Simulation summary

compound; space group; system; functional; remark; result; measured
Si40N40O20 glass (at.%); -; Cu_{i}, avg. over sites; HSE06 hybrid DFT; "this method failed its lab check in oxides; a learned potential made the glass"; "transition level above valence band (+2/+1) 0.27 eV; transition level below conduction band (+2/+1) 4.41 eV; transition level above valence band (+1/0) 3.16 eV; transition level below conduction band (+1/0) 1.53 eV; transition level above valence band (0/-1) 2.78 eV; transition level below conduction band (0/-1) 1.90 eV"; -
Y4Hf3O12; P-1; interstitial H; HSE06 hybrid DFT; -; "transition level above valence band (+1/-1) 3.59 eV; transition level below conduction band (+1/-1) 2.52 eV"; -
ordered Ga0.2Al0.8P; Imm2, #44; P_{i}; r2SCAN with HSE06 band edges; -; "transition level above valence band (+1/0) 1.27 eV; transition level below conduction band (+1/0) 1.00 eV; transition level above valence band (0/-1) 1.33 eV; transition level below conduction band (0/-1) 0.94 eV"; -
InCd2AgSe4; I-42m, #121; V_{Cd}; HSE06 hybrid DFT; further charges may be stable; "transition level above valence band (-1/-2) 0.53 eV; transition level below conduction band (-1/-2) 0.67 eV"; -
alumotantite (TaAlO4); -; N_{O}, on the 8d position, fractional coordinates 0.23, 0.19, 0.08; r2SCAN with HSE06 band edges; -; "transition level above valence band (+3/+2) 1.03 eV; transition level below conduction band (+3/+2) 3.93 eV; transition level above valence band (0/-1) 2.19 eV; transition level below conduction band (0/-1) 2.77 eV"; -
ThNBr; P4/nmm, #129; Y_{Th}; r2SCAN+rVV10 with HSE06 band edges; further charges may be stable; "transition level above valence band (+3/-1) 0.88 eV; transition level below conduction band (+3/-1) 2.75 eV"; -
Sc2WO6; P42/mnm; O vacancy, site 4f at 0.29 0.29 0; HSE06 hybrid DFT; further charges may be stable; "transition level above valence band (+2/+1) 3.25 eV; transition level below conduction band (+2/+1) 0.68 eV"; -
t-HfO2; -; Hf_{i}; r2SCAN with HSE06 band edges; further charges may be stable; "transition level above valence band (+1/0) 4.68 eV; transition level below conduction band (+1/0) 1.69 eV"; -
AuSeO3Cl; P-1, #2; N_{O}, lattice site 2i, frac. coords [0.09, 0.0, 0.68]; HSE06 hybrid DFT; -; "transition level above valence band (0/-1) 2.30 eV; transition level below conduction band (0/-1) 0.46 eV"; -
SrCuSbOSe2; P21/m; Se vacancy, site 2e at 0.12 0.25 0.86; DD-RSH-CAM; further charges may be stable; "transition level above valence band (+2/0) 1.09 eV; transition level below conduction band (+2/0) 1.02 eV"; -
Sr2BiScO6; P21/c; O vacancy, site 4e at 0.25 0.71 0.04; DD-RSH-CAM; further charges may be stable; "transition level above valence band (+2/+1) 2.71 eV; transition level below conduction band (+2/+1) 2.30 eV; transition level above valence band (+1/0) 2.80 eV; transition level below conduction band (+1/0) 2.21 eV"; -
27R-SiC; R3m, #160; As_{Si}, Wyckoff position 3a (0, 0, 0.3); r2SCAN with HSE06 band edges; -; "transition level above valence band (+1/0) 2.86 eV; transition level below conduction band (+1/0) 0.06 eV"; SiC (4H, P63mc): defect level below the conduction band = 127 meV (for As, donor, cubic site), defect level below the conduction band = 66.8 meV (for As, donor, hexagonal site)
CaOHCl; P63mc, #186; V_{O}; HSE06 hybrid DFT; further charges may be stable; "transition level above valence band (+2/0) 2.61 eV; transition level below conduction band (+2/0) 4.29 eV"; -
ordered In1.5Ga0.5O3; R-3, #148; Mg_{Ga}, Wyckoff position 3a (0, 0, 0); DD-RSH-CAM; further charges may be stable; "transition level above valence band (+1/-1) 1.31 eV; transition level below conduction band (+1/-1) 2.78 eV"; -
LaPS; Pnma; Br on S's site, site 4c at 0.01 0.25 0.31; DD-RSH-CAM; -; "transition level above valence band (+1/0) 0.74 eV; transition level below conduction band (+1/0) 0.02 eV"; -
Cu3Y3Sb4; I-43d, #220; Cu_{i}; HSE06 hybrid DFT; -; "transition level above valence band (+1/0) 0.63 eV; transition level below conduction band (+1/0) 0.00 eV"; -
InLa3O6; Cmc21, #36; La_{i}; HSE06 hybrid DFT; -; "transition level above valence band (+3/+1) 3.00 eV; transition level below conduction band (+3/+1) 1.27 eV"; -
Be2C; Fm-3m, #225; C_{i}; r2SCAN with HSE06 band edges; -; "transition level above valence band (0/-1) 1.66 eV; transition level below conduction band (0/-1) 0.25 eV"; -
AsSF; P21/m, #11; O_{F}; HSE06 hybrid DFT; further charges may be stable; "transition level above valence band (0/-1) 0.91 eV; transition level below conduction band (0/-1) 2.53 eV"; -
ordered CdTe0.25Se0.75; Pmm2, #25; Li_{Cd}, at (0, 0.5, 0.04) on the 1b Wyckoff position; HSE06 hybrid DFT; -; "transition level above valence band (0/-1) 0.05 eV; transition level below conduction band (0/-1) 1.23 eV"; -
Si; -; N_{Si}; r2SCAN with HSE06 band edges; further charges may be stable; "transition level above valence band (0/-1) 0.93 eV; transition level below conduction band (0/-1) 0.22 eV"; -
ordered Mg0.25Cd0.75Te; I-42m, #121; Gd_{Cd}, 4d site at (0, 0.5, 0.25); HSE06 hybrid DFT; 4f levels left out; "transition level above valence band (+1/0) 1.99 eV; transition level below conduction band (+1/0) 0.02 eV"; -
Ca5B3O9F; Cm, #8; O_{i}; HSE06 hybrid DFT; -; "transition level above valence band (+1/0) 0.34 eV; transition level below conduction band (+1/0) 5.70 eV; transition level above valence band (0/-2) 2.29 eV; transition level below conduction band (0/-2) 3.75 eV"; -
CuPt-ordered Ga0.5Al0.5As; -; H_{i}; HSE06 hybrid DFT; -; "transition level above valence band (+1/-1) 0.87 eV; transition level below conduction band (+1/-1) 0.84 eV"; -
Al4CdAs4Se; R3m, #160; V_{Cd}; r2SCAN with HSE06 band edges; further charges may be stable; "transition level above valence band (-1/-2) 1.08 eV; transition level below conduction band (-1/-2) 1.16 eV"; -
Ba3P2Se8; P21/c, #14; Sr_{Ba}, Wyckoff position 4e at (0.42, 0.52, 0.33); r2SCAN+rVV10 with HSE06 band edges; -; "transition level above valence band (+1/0) 0.06 eV; transition level below conduction band (+1/0) 1.98 eV"; -
Ta3LiO8; C2/c, #15; Cl_{O}, frac. coords [0.15, 0.05, 0.06], Wyckoff symbol 8f; r2SCAN with HSE06 band edges; -; "transition level above valence band (+1/0) 4.53 eV; transition level below conduction band (+1/0) 0.41 eV"; -
Ge(TeO3)2; P21/c; interstitial Te; r2SCAN with HSE06 band edges; further charges may be stable; "transition level above valence band (0/-2) 4.85 eV; transition level below conduction band (0/-2) 0.53 eV"; -
Bi6HfO16P2; C2, #5; Hf_{i}; DD-RSH-CAM; further charges may be stable; "transition level above valence band (+5/+4) 1.17 eV; transition level below conduction band (+5/+4) 3.80 eV; transition level above valence band (+4/+2) 2.59 eV; transition level below conduction band (+4/+2) 2.38 eV; transition level above valence band (+2/+1) 4.38 eV; transition level below conduction band (+2/+1) 0.60 eV"; -
Ba2ZnSb2; Ibam; Li on Zn's site; HSE06 hybrid DFT; -; "transition level above valence band (0/-1) 0.02 eV; transition level below conduction band (0/-1) 0.78 eV"; -
baddeleyite (ZrO2); -; V_{O}-Nb_{Zr}; HSE06 hybrid DFT; -; "transition level above valence band (+3/+2) 3.11 eV; transition level below conduction band (+3/+2) 2.09 eV; transition level above valence band (+2/+1) 3.70 eV; transition level below conduction band (+2/+1) 1.51 eV; transition level above valence band (+1/0) 3.88 eV; transition level below conduction band (+1/0) 1.32 eV"; -
DyTb2Cs3S6; C2/m, #12; vanadium incorporated on the Dy sublattice; HSE06 hybrid DFT; 4f levels left out; "transition level above valence band (+1/0) 0.52 eV; transition level below conduction band (+1/0) 2.48 eV; transition level above valence band (0/-1) 1.87 eV; transition level below conduction band (0/-1) 1.12 eV"; -